DFT results

alpha-Sn2Bi2O7 (space group Cc, #9)
functional: DFT-r2SCAN
6s-projected electron count per Bi site in the occupied bands: 1.8
barycentre of the filled part of the Bi 6s band referenced to the valence band edge Ev: -8.08 eV
6p-projected electron count per Bi site in the occupied bands: 1.3
barycentre of the filled part of the Bi 6p band referenced to the valence band edge Ev: -3.54 eV
5s-projected electron count per Sn site in the occupied bands: 0.6
barycentre of the filled part of the Sn 5s band referenced to the valence band edge Ev: -6.60 eV

Sc6Ge2SbS3 (space group C2/m)
functional: DFT-r2SCAN
5s-projected electron count per Sb site in the occupied bands: 1.5
occupied Sb 5s band center relative to the Fermi level: -9.91 eV
5p-projected electron count per Sb site in the occupied bands: 3.9
occupied Sb 5p band center relative to the Fermi level: -2.85 eV
3p-projected electron count per S site in the occupied bands: 4.8
occupied S 3p band center relative to the Fermi level: -5.00 eV

BaAs3 (space group P21/c, #14)
functional: r²SCAN+rVV10
5p-projected electron count per Ba site in the occupied bands: 6.0
barycentre of the filled part of the Ba 5p band referenced to the valence band edge Ev: -13.49 eV
4s-projected electron count per As site in the occupied bands: 1.7
barycentre of the filled part of the As 4s band referenced to the valence band edge Ev: -10.49 eV
4p-projected electron count per As site in the occupied bands: 3.7
barycentre of the filled part of the As 4p band referenced to the valence band edge Ev: -2.78 eV

Li3Pr2B3O9 (space group P21/c, #14)
functional: DFT-r2SCAN
5d-projected electron count per Pr site in the occupied bands: 1.1
barycentre of the filled part of the Pr 5d band referenced to the valence band edge Ev: -2.96 eV
2p-projected electron count per B site in the occupied bands: 1.0
barycentre of the filled part of the B 2p band referenced to the valence band edge Ev: -4.25 eV
2p-projected electron count per O site in the occupied bands: 5.0
barycentre of the filled part of the O 2p band referenced to the valence band edge Ev: -2.49 eV

Y6C2PTe3 (space group C2/m, #12)
functional: DFT-r2SCAN
4d-projected electron count per Y site in the occupied bands: 1.9
2p-projected electron count per C site in the occupied bands: 3.4
occupied C 2p band center relative to the Fermi level: -2.01 eV
3p-projected electron count per P site in the occupied bands: 4.0
occupied P 3p band center relative to the Fermi level: -3.11 eV
5s-projected electron count per Te site in the occupied bands: 1.6

Bi2YCs3S6 (space group C2/m, #12)
functional: r²SCAN+rVV10
5p-projected electron count per Cs site in the occupied bands: 6.0
barycentre of the filled part of the Cs 5p band referenced to the valence band edge Ev: -8.26 eV
4d-projected electron count per Y site in the occupied bands: 1.7
6s-projected electron count per Bi site in the occupied bands: 2.0
barycentre of the filled part of the Bi 6s band referenced to the valence band edge Ev: -9.53 eV
6p-projected electron count per Bi site in the occupied bands: 2.1

MgNi2IrB (space group P4/mmm)
functional: DFT-r2SCAN
3d-projected electron count per Ni site in the occupied bands: 8.9
occupied Ni 3d band center relative to the Fermi level: -1.86 eV
5d-projected electron count per Ir site in the occupied bands: 8.2
occupied Ir 5d band center relative to the Fermi level: -3.15 eV
2p-projected electron count per B site in the occupied bands: 2.8
occupied B 2p band center relative to the Fermi level: -4.96 eV

CrBa3N3 (space group P63/m, #176)
functional: DFT-r2SCAN
5p-projected electron count per Ba site in the occupied bands: 6.0
occupied Ba 5p band center relative to the Fermi level: -13.94 eV
3d-projected electron count per Cr site in the occupied bands: 4.5
occupied Cr 3d band center relative to the Fermi level: -3.58 eV
2p-projected electron count per N site in the occupied bands: 4.3
occupied N 2p band center relative to the Fermi level: -3.58 eV

BiBa2RbO (space group P4/mmm, #123)
functional: r²SCAN+rVV10
6p-projected electron count per Bi site in the occupied bands: 4.8
barycentre of the filled part of the Bi 6p band referenced to the valence band edge Ev: -1.04 eV
2p-projected electron count per O site in the occupied bands: 5.4
barycentre of the filled part of the O 2p band referenced to the valence band edge Ev: -2.47 eV

IrTiBa4O8 (space group Cmmm, #65)
functional: DFT-r2SCAN
2p-projected electron count per O site in the occupied bands: 5.1
barycentre of the filled part of the O 2p band referenced to the valence band edge Ev: -3.25 eV

PdPtCuAl (space group F-43m)
functional: DFT-r2SCAN
3p-projected electron count per Al site in the occupied bands: 2.3
occupied Al 3p band center relative to the Fermi level: -4.47 eV

C12H18O2S (space group C2)
functional: r²SCAN+rVV10
3p-projected electron count per S site in the occupied bands: 2.8
barycentre of the filled part of the S 3p band referenced to the valence band edge Ev: -4.48 eV

brannerite V2CdO6
functional: DFT-r2SCAN
4d-projected electron count per Cd site in the occupied bands: 9.9
barycentre of the filled part of the Cd 4d band referenced to the valence band edge Ev: -6.29 eV
3d-projected electron count per V site in the occupied bands: 2.9
barycentre of the filled part of the V 3d band referenced to the valence band edge Ev: -3.42 eV
2p-projected electron count per O site in the occupied bands: 4.8
barycentre of the filled part of the O 2p band referenced to the valence band edge Ev: -2.51 eV

RbTaAs2O8 (space group C2/m, #12)
functional: DFT-r2SCAN
4p-projected electron count per Rb site in the occupied bands: 6.0
barycentre of the filled part of the Rb 4p band referenced to the valence band edge Ev: -7.70 eV
5d-projected electron count per Ta site in the occupied bands: 2.3
barycentre of the filled part of the Ta 5d band referenced to the valence band edge Ev: -4.22 eV
4s-projected electron count per As site in the occupied bands: 0.5
barycentre of the filled part of the As 4s band referenced to the valence band edge Ev: -8.49 eV

HfTcSn (space group I4/mmm)
functional: DFT-r2SCAN
5p-projected electron count per Sn site in the occupied bands: 3.0
occupied Sn 5p band center relative to the Fermi level: -2.97 eV

ZnMg30CaO32 (space group P4/mmm, #123)
functional: DFT-r2SCAN
3d-projected electron count per Zn site in the occupied bands: 9.9
barycentre of the filled part of the Zn 3d band referenced to the valence band edge Ev: -4.29 eV
2p-projected electron count per O site in the occupied bands: 5.5
barycentre of the filled part of the O 2p band referenced to the valence band edge Ev: -2.28 eV

InZr6Mg (space group P4/mmm, #123)
functional: DFT-r2SCAN
4d-projected electron count per Zr site in the occupied bands: 3.2
occupied Zr 4d band center relative to the Fermi level: -1.28 eV
5s-projected electron count per In site in the occupied bands: 1.1
occupied In 5s band center relative to the Fermi level: -6.19 eV
5p-projected electron count per In site in the occupied bands: 2.6
occupied In 5p band center relative to the Fermi level: -2.22 eV

LiCs2GeCl5 (space group Cmc21, #36)
functional: r²SCAN+rVV10
5p-projected electron count per Cs site in the occupied bands: 6.0
barycentre of the filled part of the Cs 5p band referenced to the valence band edge Ev: -6.71 eV
4s-projected electron count per Ge site in the occupied bands: 1.9
barycentre of the filled part of the Ge 4s band referenced to the valence band edge Ev: -5.49 eV
4p-projected electron count per Ge site in the occupied bands: 1.5
3p-projected electron count per Cl site in the occupied bands: 5.6

La6GeAs2Se3 (space group C2/m, #12)
functional: r²SCAN+rVV10
5d-projected electron count per La site in the occupied bands: 2.0
4f-projected electron count per La site in the occupied bands: 0.2
occupied La 4f band center relative to the Fermi level: -2.19 eV
4s-projected electron count per Ge site in the occupied bands: 1.3
occupied Ge 4s band center relative to the Fermi level: -7.61 eV
4p-projected electron count per Ge site in the occupied bands: 3.0

VSnMg30O32 (space group P4/mmm, #123)
functional: r²SCAN+U
2p-projected electron count per O site in the occupied bands: 5.5
barycentre of the filled part of the O 2p band referenced to the valence band edge Ev: -5.28 eV

In4AuCa (space group Pmma, #51)
functional: DFT-r2SCAN
5d-projected electron count per Au site in the occupied bands: 9.6
occupied Au 5d band center relative to the Fermi level: -5.12 eV
5s-projected electron count per In site in the occupied bands: 1.3
occupied In 5s band center relative to the Fermi level: -5.32 eV
5p-projected electron count per In site in the occupied bands: 2.1
occupied In 5p band center relative to the Fermi level: -3.20 eV

Ti2MgSe4 (space group C2/m, #12)
functional: DFT-r2SCAN
3d-projected electron count per Ti site in the occupied bands: 2.7
occupied Ti 3d band center relative to the Fermi level: -2.45 eV
4p-projected electron count per Se site in the occupied bands: 4.8
occupied Se 4p band center relative to the Fermi level: -3.49 eV

LiH3F4 (space group R-3c, #167)
functional: DFT-r2SCAN
1s-projected electron count per H site in the occupied bands: 0.3
barycentre of the filled part of the H 1s band referenced to the valence band edge Ev: -5.28 eV
2p-projected electron count per F site in the occupied bands: 5.6
barycentre of the filled part of the F 2p band referenced to the valence band edge Ev: -1.73 eV

C12H12Cu2N8 (space group P21/c, #14)
functional: r²SCAN+rVV10
1s-projected electron count per H site in the occupied bands: 0.6
barycentre of the filled part of the H 1s band referenced to the valence band edge Ev: -5.79 eV